Ca<sub>2</sub>Rh<sub>2</sub>Si (space group No. 15) by DFT (r2SCAN) => G 30.4 GPa, Young's modulus E 80.9 GPa, transverse contraction ratio 0.33, density 5.19 g/cm^3, bulk modulus 78.5 GPa, A<sub>U</sub> 0.52
4H-carborundum (space group No. 186), B<sub>Si</sub>–Ga<sub>Si</sub> pair by hybrid DFT (HSE06) => pairing energy (> 0 is attractive) for B<sub>Si</sub><sup>×</sup> + Ga<sub>Si</sub><sup>×</sup> -> (B<sub>Si</sub>-Ga<sub>Si</sub>)<sup>×</sup> 0.47 eV, pairing energy (> 0 is attractive) for B<sub>Si</sub><sup>×</sup> + Ga<sub>Si</sub>′ -> (B<sub>Si</sub>-Ga<sub>Si</sub>)′ 0.24 eV, pairing energy (> 0 is attractive) for B<sub>Si</sub>′ + Ga<sub>Si</sub>′ -> (B<sub>Si</sub>-Ga<sub>Si</sub>)′′ -0.45 eV
Mo<sub>2</sub>RuSe<sub>4</sub> (space group No. 2), point defect P<sub>Se</sub>, 2i site at (0.37, 0.63, 0.27), under the growth conditions most favorable for the defect by r2SCAN with HSE06 band edges => formation energy for E<sub>F</sub> in the middle of the band gap 1.12 eV
Ge<sub>2</sub>Ni<sub>11</sub>Te<sub>4</sub> (space group No. 99) by r2SCAN+rVV10 => DOS at the Fermi level 0.51 per eV per atom